Calculated properties

Formula & Space group & Case & Method & Result \\
\hline
Cd$_{6}$TeSe$_{5}$ & P1, triclinic & - & DFT (PBEsol) & near-Fermi-level density of states (DOS, window half-width ≈ 0.4 eV) 0.068 states/eV per atom; excess enthalpy over a mechanical mixture of P3121 CdTe and P3121 CdSe 7.613 meV atom⁻¹ \\
Ga$_{2}$Cu$_{2}$Te$_{3}$S & C2, monoclinic & Mg-on-Ga substitution (MgGa), optimal growth conditions for forming the defect & r2SCAN+rVV10 with HSE06 band edges & energy of defect formation with the Fermi level at the gap centre 0.42 eV \\